Calculated properties

formula & symmetry & functional & result \\
\hline
MnRu$_{3}$Ge$_{6}$ & Pcc2 & DFT-r2SCAN & unit cell volume 306.0 Å³; number of atoms in the cell 20 \\
LaTi2PdIr & I4mm & DFT-HSE06 & unit cell volume (10 atoms) 203.2 Å³; volume per atom 20.32 Å³ \\